First-principles data

Co₄Nb₂VHf₅ in I4/mmm, No. 139 / SevenNet-0 (machine-learned potential) / unit-cell volume (Z = 2): 396.1 Å³
Ba₆Si in P2₁/c, No. 14 / DFT (r2SCAN) / unit-cell volume: 3125 Å³ / number of formula units Z: 8 / volume per atom: 55.81 Å³